1. MoSeBr3 (space group P2/c): r2SCAN+U+rVV10 volume 28.0 Å³ per atom
2. Mo4ZnAlC2 (space group P-6m2): DFT-r2SCAN mean Bader charge (Mo) 0.61 e, mean Bader charge (Zn) -0.17 e, mean Bader charge (Al) 0.65 e, mean Bader charge (C) -1.46 e
3. CsRbAl2S4 (space group C2), -1% [010] uniaxial strain: DFT-r2SCAN volume 29.9 Å³ per atom
4. Sc2PdAl3 (space group R-3m): DFT-r2SCAN electrons per atom (filled shells, Sc 3d) 1.8, band centre from the Fermi level (filled shells, Sc 3d) -1.59 eV, electrons per atom (filled shells, Pd 4d) 9.3, band centre from the Fermi level (filled shells, Pd 4d) -3.94 eV, electrons per atom (filled shells, Al 3p) 2.5, band centre from the Fermi level (filled shells, Al 3p) -3.20 eV